First-principles data

According to DFT (LDA), tetragonal S8TaW (#89) has a volume of the unit cell of 176.0 Å³ and a number of formula units Z of 1.